Ni2P on β-Ga2O3(100) / r2SCAN / interface energy: 1.35 J/m²
IrCuSi2 (P-6m2) / r2SCAN / density: 8.82 g/cm³ / energy above competing phases: 177 meV/atom / cohesive energy: 5.38 eV/atom / states at Fermi level: 0.37 per eV per atom
tetragonal La₂RuPt₃Ge₄ (P4̄m2) / r2SCAN / states at Fermi level with spin-orbit coupling: 0.36 per eV per atom
tetragonal BaScMgSn₂ (I4̄m2) / r2SCAN / net spin moment (with spin-orbit coupling): 0.11 μB per formula unit